r²SCAN+U run on orthorhombic Mn2O(PO4) [Pnma, #62] finished: magnetization M = 1.12 μB/atom
DFT-r2SCAN run on orthorhombic Mg2Pd3Ga [Cmmm, #65] finished: formation energy = -0.71 eV per atom